Simulation summary

1. CsBa$_2$Cr$_2$F$_{11}$ in I4/mmm: r²SCAN+U formation energy -3.56 eV per atom